{"compound": "CaInGe", "space_group": "C2/m", "method": "r2SCAN+D3(BJ)", "remark": "doubtful: it includes the strain energy of another functional's geometry", "heat of formation [eV/atom]": -0.55}
{"compound": "PtGeTe", "space_group": "Pmn21", "method": "PBEsol", "heat of formation [eV/atom]": -0.46}
{"compound": "Sc2InN3", "space_group": "Cmcm", "method": "PET-OMAD-S+D3(BJ) (machine-learned potential)", "heat of formation [eV/atom]": -1.42}
{"compound": "Hf2 In1 O12 P3", "space_group": "R-3c", "method": "r2SCAN", "heat of formation [eV/atom]": -2.84}
{"compound": "LiBi2PdO6", "space_group": "R3", "method": "r2SCAN", "heat of formation [eV/atom]": -1.12}
{"compound": "Bi2 Ho6 Rh1", "space_group": "P-62m", "method": "r2SCAN+rVV10", "heat of formation [eV/atom]": -0.76}
{"compound": "La1 Pd1 Zn4", "space_group": "Pmma", "method": "r2SCAN", "heat of formation [eV/atom]": -0.41}
{"compound": "Cr3 Ir5", "space_group": "I4/mmm", "method": "r2SCAN", "heat of formation [eV/atom]": -0.25}
{"compound": "B3 Ba6 S12 Sb1", "space_group": "P2_1/c", "method": "MS2", "heat of formation [eV/atom]": -1.56}
{"compound": "Cu1 Gd1 Pb1 S3", "space_group": "Cmcm", "method": "r2SCAN", "heat of formation [eV/atom]": -1.28}
{"compound": "AgCu2SbS4", "space_group": "I-42m", "method": "PBEsol", "heat of formation [eV/atom]": -0.21}
{"compound": "F6 Hg3 S2 Si1", "space_group": "P-3m1", "method": "r2SCAN+rVV10", "heat of formation [eV/atom]": -1.99}
{"compound": "Ba1 Co1 F4", "space_group": "Cmc2_1", "method": "r2SCAN", "heat of formation [eV/atom]": -3.23}
{"compound": "Mo5 Ru3", "space_group": "Cmmm", "method": "PET-OMat-S (machine-learned potential)", "heat of formation [eV/atom]": 0.16}
{"compound": "Al1 Ca1 F6", "space_group": "Fm-3m", "method": "r2SCAN+D4", "remark": "doubtful: it includes the strain energy of another functional's geometry", "heat of formation [eV/atom]": -3.43}
{"compound": "Ir3 Pt1", "space_group": "P4/mmm", "method": "HSE06", "heat of formation [eV/atom]": 0.04}
{"compound": "As1 Au1 C2 V4", "space_group": "P-6m2", "method": "r2SCAN", "heat of formation [eV/atom]": -0.51}
{"compound": "Al4 Cu15 Sn1", "space_group": "P4/mmm", "method": "r2SCAN", "heat of formation [eV/atom]": -0.13}
{"compound": "B1 Cu1 Hg2 S2 Se2", "space_group": "P-4", "system": "2 + 2 superlattice", "method": "PBEsol", "heat of formation [eV/atom]": -0.21}
{"compound": "Cd2SnO4", "space_group": "Pbam", "method": "r2SCAN", "heat of formation [eV/atom]": -1.55}
{"compound": "ordered Ga0.4Al0.6", "space_group": "R-3m", "method": "r2SCAN+SOC", "remark": "doubtful: it includes the strain energy of another functional's geometry", "heat of formation [eV/atom]": 0.07}
{"compound": "O1 Sc1 Se1", "space_group": "Cmce", "method": "MACE-MPA-0 (machine-learned potential)", "heat of formation [eV/atom]": -2.41}
{"compound": "AlRhZrO5", "space_group": "P63mc", "method": "r2SCAN", "heat of formation [eV/atom]": -2.54}
{"compound": "La3 Ni2 Sn7", "space_group": "Cmmm", "method": "r2SCAN", "heat of formation [eV/atom]": -0.61}